Mg2NbN3 (space group C2/c), niobium antisite on the magnesium site
functional: DD-RSH-CAM
remark: further charges may be stable
ε(3+/2+) − E_v: 1.82 eV
E_c − ε(3+/2+): 0.98 eV
ε(2+/+) − E_v: 2.17 eV
E_c − ε(2+/+): 0.63 eV

TiSnO3 (space group P21/m), niobium atom occupying a titanium lattice site
functional: DD-RSH-CAM
ε(+/0) − E_v: 2.35 eV
E_c − ε(+/0): 1.36 eV

rock-salt CdS (space group Fm-3m), cadmium antisite on the sulfur site
functional: HSE06 hybrid DFT
ε(2+/+) − E_v: 1.22 eV
E_c − ε(2+/+): 0.01 eV
ε(+/0) − E_v: 1.24 eV
E_c − ε(+/0): 0.00 eV

RuAsSe (space group P21), ruthenium vacancy defect, site 2a at 0.22 0.5 0.96
functional: HSE06 hybrid DFT
ε(0/−) − E_v: 0.73 eV
E_c − ε(0/−): 0.96 eV
ε(−/2−) − E_v: 0.86 eV
E_c − ε(−/2−): 0.83 eV

Y3GaS6 (space group Cmc21), interstitial H
functional: HSE06 hybrid DFT
ε(+/−) − E_v: 1.84 eV
E_c − ε(+/−): 1.26 eV

Sr2AlGeP (space group P21/m), oxygen atom occupying a phosphorus lattice site
functional: HSE06 hybrid DFT
ε(+/0) − E_v: 0.67 eV
E_c − ε(+/0): 0.02 eV

Ca2V2O7 (space group C2/m), nickel atom occupying a vanadium lattice site
functional: HSE06 hybrid DFT
ε(2+/+) − E_v: 0.92 eV
E_c − ε(2+/+): 3.86 eV
ε(+/0) − E_v: 1.63 eV
E_c − ε(+/0): 3.15 eV
ε(0/−) − E_v: 1.88 eV
E_c − ε(0/−): 2.90 eV

C14H14N12O6Zn (space group P-1), H vacancy, site 2i at 0.1 0.56 0.29
functional: HSE06 hybrid DFT
ε(+/0) − E_v: 0.51 eV
E_c − ε(+/0): 3.64 eV
ε(0/−) − E_v: 3.17 eV
E_c − ε(0/−): 0.97 eV

a-O-La (40 at.% La, balance O), silicon atom occupying a lanthanum site, mean over sites
functional: r2SCAN meta-GGA
remark: the same calculation in HSE06 failed its lab check; a learned potential made the glass
ε(+/0) − E_v: 3.24 eV
ε(0/−) − E_v: 3.44 eV
ε(+/−) − E_v: 3.34 eV

TlCuThSe3 (space group Cmcm), copper vacancy defect
functional: HSE06 hybrid DFT
remark: further charges may be stable
ε(+/−) − E_v: 0.05 eV
E_c − ε(+/−): 2.21 eV

tetragonal BiOCl (space group P4/nmm), interstitial H
functional: r2SCAN+rVV10 with HSE06 band edges
ε(+/−) − E_v: 3.29 eV
E_c − ε(+/−): 0.29 eV

CdSe (space group P63mc), arsenic atom occupying a selenium lattice site, site 2a at 0 0 0.19
functional: r2SCAN+rVV10 with HSE06 band edges
remark: further charges may be stable
ε(0/−) − E_v: 0.81 eV
E_c − ε(0/−): 0.74 eV

RbDyO2 (space group R-3m), manganese atom occupying a dysprosium lattice site
functional: r2SCAN with HSE06 band edges
remark: 4f levels left out
ε(0/−) − E_v: 2.93 eV
E_c − ε(0/−): 2.15 eV

Lu3ScO6 (space group R-3), interstitial lutetium
functional: HSE06 hybrid DFT
ε(3+/2+) − E_v: 3.85 eV
E_c − ε(3+/2+): 2.10 eV
ε(2+/+) − E_v: 4.30 eV
E_c − ε(2+/+): 1.65 eV
ε(+/0) − E_v: 5.54 eV
E_c − ε(+/0): 0.42 eV

wurtzite GaN (space group P63mc), F on N's site next to Fe on Ga's site
functional: HSE06 hybrid DFT
ε(2+/+) − E_v: 1.08 eV
E_c − ε(2+/+): 2.12 eV

β-LaS2, nitrogen atom occupying a sulfur lattice site, site 4c at 0.1 0.25 0.66
functional: HSE06 hybrid DFT
ε(+/0) − E_v: 0.10 eV
E_c − ε(+/0): 1.20 eV
ε(0/−) − E_v: 1.16 eV
E_c − ε(0/−): 0.14 eV

zinc-blende GaAs, gallium–oxygen complex (Ga_As–O_As)
functional: r2SCAN meta-GGA
remark: the host may rearrange around Ga_As–O_As(-3); at or just beyond a band edge in HSE06
ε(−/3−) − E_v: 1.17 eV

KZr(HPO4)(PO4) (space group P2/c), hydrogen vacancy defect
functional: HSE06 hybrid DFT
ε(+/0) − E_v: 1.30 eV
E_c − ε(+/0): 4.87 eV
ε(0/−) − E_v: 1.37 eV
E_c − ε(0/−): 4.81 eV

MgCdSe2 (space group P3m1), interstitial Se
functional: r2SCAN+rVV10 with HSE06 band edges
ε(2+/+) − E_v: 0.26 eV
E_c − ε(2+/+): 2.11 eV
ε(+/0) − E_v: 0.42 eV
E_c − ε(+/0): 1.94 eV
ε(0/2−) − E_v: 2.07 eV
E_c − ε(0/2−): 0.29 eV

SrGa2Si2O8 (space group P21/c), gallium antisite on the strontium site
functional: r2SCAN with HSE06 band edges
ε(+/0) − E_v: 2.71 eV
E_c − ε(+/0): 3.25 eV
ε(0/−) − E_v: 3.28 eV
E_c − ε(0/−): 2.69 eV

HfS2 (space group P63/mmc), hafnium vacancy defect
functional: HSE06 hybrid DFT
ε(2+/0) − E_v: 0.36 eV
E_c − ε(2+/0): 1.52 eV
ε(0/2−) − E_v: 1.40 eV
E_c − ε(0/2−): 0.48 eV

ilmenite-type ZnGeO3 (space group R-3), F on O's site
functional: r2SCAN with HSE06 band edges
ε(+/0) − E_v: 4.40 eV
E_c − ε(+/0): 0.02 eV

GaAlTe3 (space group Cc), interstitial tellurium
functional: r2SCAN+rVV10 with HSE06 band edges
ε(2+/+) − E_v: 0.10 eV
E_c − ε(2+/+): 1.30 eV
ε(+/0) − E_v: 0.33 eV
E_c − ε(+/0): 1.07 eV

La2Ti2SiO9 (space group C2/m), titanium vacancy defect, site 4g at 0 0.24 0
functional: HSE06 hybrid DFT
ε(4+/3+) − E_v: 0.13 eV
E_c − ε(4+/3+): 4.13 eV
ε(3+/2+) − E_v: 0.18 eV
E_c − ε(3+/2+): 4.07 eV
ε(2+/+) − E_v: 1.09 eV
E_c − ε(2+/+): 3.16 eV

Sr7Zr(BO3)6 (space group R-3), interstitial oxygen
functional: r2SCAN with HSE06 band edges
remark: further charges may be stable
ε(0/−) − E_v: 2.18 eV
E_c − ε(0/−): 3.68 eV
ε(−/2−) − E_v: 2.68 eV
E_c − ε(−/2−): 3.18 eV

Al2TeSe2 (space group I41md), hydrogen in an interstitial position
functional: DD-RSH-CAM
ε(+/−) − E_v: 1.74 eV
E_c − ε(+/−): 2.05 eV

Sr3MgPtO6 (space group R-3c), oxygen vacancy defect
functional: r2SCAN with HSE06 band edges
remark: further charges may be stable
ε(2+/+) − E_v: 0.41 eV
E_c − ε(2+/+): 4.08 eV
ε(+/0) − E_v: 1.43 eV
E_c − ε(+/0): 3.06 eV

MgSn2O3 (space group Pnma), cobalt atom occupying a magnesium lattice site
functional: r2SCAN with HSE06 band edges
ε(0/−) − E_v: 1.49 eV

Mg2Si2AsP3 (space group C2), phosphorus vacancy defect, site 4c at 0.25 0.26 0.71
functional: r2SCAN with HSE06 band edges
remark: further charges may be stable
ε(3+/+) − E_v: 0.23 eV
E_c − ε(3+/+): 1.70 eV
ε(+/0) − E_v: 1.04 eV
E_c − ε(+/0): 0.89 eV
ε(0/−) − E_v: 1.39 eV
E_c − ε(0/−): 0.54 eV

Sr2Si2Se5 (space group P21/c), hydrogen in an interstitial position
functional: r2SCAN+rVV10 with HSE06 band edges
remark: further charges may be stable
ε(+/−) − E_v: 1.40 eV
E_c − ε(+/−): 1.45 eV

Cd3SeS2 (space group Fdd2), cobalt atom occupying a cadmium lattice site, site 16b at 0.01 0.08 0.5
functional: r2SCAN+rVV10 with HSE06 band edges
remark: further charges may be stable
ε(+/0) − E_v: 0.15 eV
E_c − ε(+/0): 1.75 eV

Tc3Se4I (space group P21/c), hydrogen in an interstitial position
functional: HSE06 hybrid DFT
ε(+/0) − E_v: 1.14 eV
E_c − ε(+/0): 0.31 eV
ε(0/−) − E_v: 1.42 eV
E_c − ε(0/−): 0.03 eV